Computed values

Q: What does r²SCAN+rVV10 give for K$_{3}$Te$_{4}$U (P2/c)?
A: The size of the spin moment per uranium atom with spin-orbit interaction included is 1.52 μB.

Q: What does r²SCAN give for Al$_{2}$NbPt$_{9}$ (P4/mmm)?
A: The Nb 4d projected DOS at the Fermi level (states/eV per Nb atom) is 0.22, the Pt 5d projected DOS at the Fermi level (states/eV per Pt atom) is 0.45 and the Al 3p projected DOS at the Fermi level (states/eV per Al atom) is 0.11.

Q: What does r²SCAN+U give for CrLiO$_{6}$Te$_{2}$ (P3)?
A: The largest site-resolved magnetic moment is 2.42 μB, the μ$_{0M}$ is 0.00 T and the ferromagnetic stabilization energy relative to the lowest competing magnetic order is -3 meV per magnetic atom.

Task: estimate the r²SCAN+U result for Sr2CoF6 (P21/c).
Answer: density of states effective mass for electrons 29 mₑ, 300 K effective density of conduction-band states N$_{C}$ 3.8e+21 cm⁻³, CB1–CB2 separation within the CBM spin channel 0.00 eV, exchange splitting between the conduction band minima of the two spin channels 1.24 eV, valence-band density-of-states effective mass 18 mₑ and effective density of states for holes at T = 300 K 1.9e+21 cm⁻³

Task: estimate the r²SCAN with HSE06 band edges result for interstitial Cu (Cu$_{\mathrm{i}}$) in tin(II) oxysulfate (Sn$_{2}$O(SO$_{4}$)) (P-42$_{1}$c) (remark: further charges may be stable).
Answer: zero-phonon line (ZPL) for hole capture at q = -1 2.66 eV, Franck–Condon shift for hole capture at charge -1 0.86 eV, ⟨ħω⟩ (h⁺ capture, initial q = -1) 44 meV, ΔE$_{b}$ (classical, nonradiative hole capture, q = -1) 0.93 eV, luminescence band maximum for radiative capture of a hole by the defect with charge -1 1.80 eV and 300 K emission peak width (FWHM) for capture of a VBM hole by the -1 charge state 0.55 eV

Task: estimate the r²SCAN result for B$_{6}$MoSc$_{2}$ (P6/mmm).
Answer: average Sc Bader charge 1.56 e, average Mo Bader charge 0.98 e and average B Bader charge -0.68 e

Q: What does r²SCAN give for La5Pd5Cu2 (C2/m)?
A: The La 5d electron count per atom (filled states) is 2.1, the band center ε_5d − E$_{F}$ of occupied La states is -2.27 eV, the La 4f electron count per atom (filled states) is 0.2, the band center ε_4f − E$_{F}$ of occupied La states is -2.26 eV, the Pd 4d electron count per atom (filled states) is 9.3 and the band center ε_4d − E$_{F}$ of occupied Pd states is -3.30 eV.

Q: What does r²SCAN give for O$_{8}$SiSn$_{6}$ (P2$_{1}$)?
A: The ΔH$_{f}$ is -1.69 eV per atom.

Task: estimate the r²SCAN result for Pt$_{3}$ScSi$_{4}$Y$_{2}$ (P-4m2).
Answer: density of states at the Fermi energy 0.33 per eV per atom

Task: estimate the GGA-PBEsol result for Hf$_{3}$Se$_{2}$Te$_{4}$Ti$_{3}$ (R32) (1 + 1 superlattice).
Answer: ΔH$_{f}$ -0.87 eV per atom

Q: What does PBE0 give for the complex formed by a P-for-Si substitution and a N-for-O substitution (PSi–NO) in hafnon (hafnium silicate) (remark: N_O–P_Si(+6) may not be converged; N_O–P_Si(+5) may not be converged; the host may rearrange around N_O–P_Si(+6))?
A: The (+5/+6) charge transition level above the VBM is 0.66 eV.

Q: What does HSE06 + SOC give for the junction between GaPSb (37.5% Sb) and In$_{0.1875}$Ga$_{0.8125}$As$_{0.4375}$P$_{0.5625}$, coherently strained to (001)-oriented In$_{0.4375}$Al$_{0.5625}$P?
A: The conduction band discontinuity ΔE$_{c}$ (positive if higher in In$_{0.1875}$Ga$_{0.8125}$As$_{0.4375}$P$_{0.5625}$) is -0.226 eV, the valence band discontinuity ΔE$_{v}$ (positive if higher in GaP$_{0.625}$Sb$_{0.375}$) is 0.492 eV, the computed band gap of GaP$_{0.625}$Sb$_{0.375}$ is 1.385 eV and the computed band gap of In$_{0.1875}$Ga$_{0.8125}$As$_{0.4375}$P$_{0.5625}$ is 1.650 eV.

Task: estimate the r²SCAN+rVV10 result for HgZnSeS (R3m) (at 300 K).
Answer: force from third-order IFCs as % of that from second-order IFCs at classical thermal displacements 24, % of heat-carrying phonon scattering from 4ph processes 36 and percentage contribution of tunneling to thermal conductivity 5

Q: What does r²SCAN give for Ba4InIrO8 (Cmmm)?
A: The average Ba vibrational frequency ω$_{av}$ is 104 cm⁻¹, the average In vibrational frequency ω$_{av}$ is 184 cm⁻¹, the average Ir vibrational frequency ω$_{av}$ is 195 cm⁻¹ and the average O vibrational frequency ω$_{av}$ is 351 cm⁻¹.

Task: estimate the r²SCAN result for GaHfNi (P-62c).
Answer: absolute value of the nuclear quadrupole coupling constant of gallium 12.3 MHz and highest zero-field quadrupole resonance frequency of the Ga nuclei 7.09 MHz

Task: estimate the r²SCAN+rVV10 result for Ag$_{2}$AsBaBi (P4/nmm) (remark: metallic, and in good metals electrons carry most of the heat).
Answer: ratio of bulk modulus to shear modulus 2.34, longitudinal sound velocity 3.39 km s⁻¹, transverse acoustic velocity 1.77 km s⁻¹, average elastic wave velocity v$_{m}$ 1.98 km s⁻¹, Debye temp. 199 K and κ$_{min}$ 0.44 W m-1 K-1